compound  space group  theory  remark  result
tetragonal Nb$_{3}$Cu$_{2}$  No. 139  r2SCAN+rVV10  -  mass density 8.70 g/cm³; energy above the convex hull of competing phases 53 meV atom⁻¹; cohesive energy E$_{c}$ 5.68 eV/atom; total DOS at the Fermi energy 0.60 per eV per atom
tetragonal Zn$_{4}$SeS$_{3}$  No. 121  r2SCAN  -  mass density 4.46 g/cm³; energy above the convex hull of competing phases 6 meV atom⁻¹; cohesive energy E$_{c}$ 3.10 eV/atom
rhombohedral CdInPSe  No. 160  r2SCAN  -  mass density 5.16 g/cm³; energy above the convex hull of competing phases 19 meV atom⁻¹; cohesive energy E$_{c}$ 2.90 eV/atom
tetragonal Pd$_{3}$Sn  No. 139  r2SCAN  -  mass density 11.36 g/cm³; nearest-neighbor distance averaged over all atoms 2.798 angstrom; lattice constant a 4.098 angstrom; c-axis length 7.623 angstrom; ⟨d⟩ from the Pd site to its 12 NNs 2.832 angstrom
hexagonal GdCo$_{3}$B$_{2}$  No. 191  r2SCAN  -  mass density 9.09 g/cm³; energy above the convex hull of competing phases 36 meV atom⁻¹; cohesive energy E$_{c}$ 5.46 eV/atom; total DOS at the Fermi energy 0.34 per eV per atom
LuPd2Ag  P4/mmm  r2SCAN  -  mass density 11.94 g/cm³; nearest-neighbor distance averaged over all atoms 2.863 angstrom; lattice constant a 4.223 angstrom; c-axis length 3.867 angstrom; ⟨d⟩ from the Lu site to its 12 NNs 2.904 angstrom
amorphous Co61Fe27B12  -  r2SCAN  a learned potential made the glass  ρ 8.216 g/cm³; average number of nearest neighbors per atom 12.3; avg. bond length 2.471 angstrom; per-atom formation energy 0.0465 eV/atom
amorphous Zr$_{0.55}$Si$_{0.37}$La$_{0.08}$O$_{1.401}$N$_{0.372}$  -  r2SCAN+rVV10  a learned potential made the glass  ρ 4.67 g/cm³
amorphous Si16Ga7Se63.9S13.1  -  a learned potential  -  ρ 3.436 g/cm³; atom density 32.313 atoms/nm³; average number of nearest neighbors per atom 2.483
amorphous Si$_{0.4}$Al$_{0.31}$Hf$_{0.29}$O$_{1.581}$N$_{0.176}$  -  r2SCAN+rVV10  a learned potential made the glass  ρ 4.77 g/cm³
CuPS  Pbcn  r2SCAN  -  mass density 4.05 g/cm³; energy above the convex hull of competing phases 4 meV atom⁻¹; cohesive energy E$_{c}$ 3.71 eV/atom
tetragonal CaPdBi$_{2}$  No. 129  r2SCAN+rVV10  -  mass density 9.11 g/cm³